tellurium-I / r2SCAN+rVV10 shifted to the HSE06 gap / n⊥c (λ = 589 nm): 7.14 / index of refraction along c at a wavelength of 589 nm: 6.90; vs measured: refractive index 4.8 (in the basal plane, below the absorption edge), refractive index 6.18 (single crystal, at 28000 nm, along c, 293 K)
ordered MnCoPdGa0.5Al0.5 (space group P-4m2) / AM05 / DOS near EF (about ±0.2 eV): 0.413 states/eV per atom / spin polarization near the Fermi level: 5.48 % / largest single-site spin moment (m_max): 3.472 μ_B